[DFT-r2SCAN] CaCuScSe3 (Cmcm, #63): abs(CQ) for Cu = 5.24 MHz, highest Cu NQR frequency = 2.63 MHz, Vzz(Sc) = 1.00 ×10²¹ V/m², EFG asymmetry (Sc) = 0.07, abs(CQ) for Sc = 5.33 MHz, highest Sc NQR frequency = 1.14 MHz
[DFT-r2SCAN] TiCoPtCu (Pmmm, #47): abs(CQ) for Co = 32.9 MHz, highest Co NQR frequency = 6.75 MHz, Vzz(Cu) = -1.59 ×10²¹ V/m², abs(CQ) for Cu = 8.46 MHz, highest Cu NQR frequency = 4.42 MHz
[DFT-r2SCAN] Sc2MoMn3 (C2/m, #12): abs(CQ) for Mo = 2.97 MHz, highest Mo NQR frequency = 0.832 MHz
[DFT-r2SCAN] La5Al2As (I4/mcm, #140): abs(CQ) for As = 66.9 MHz, highest As NQR frequency = 33.5 MHz